Computed values

Task: estimate the r²SCAN+rVV10 result for RbSbTe2 in C2/c.
Answer: volume 42.8 Å³/atom

Task: estimate the SevenNet-l3i5 (machine-learned potential) result for NiWMoAl in No. 216.
Answer: volume 14.4 Å³/atom

Q: What does r²SCAN0 give for MgHfO3 (magnesium hafnate) in No. 161?
A: The volume is 11.2 Å³/atom.

Q: What does DFT-r2SCAN give for GdNi2Si in No. 63?
A: The volume is 15.9 Å³/atom.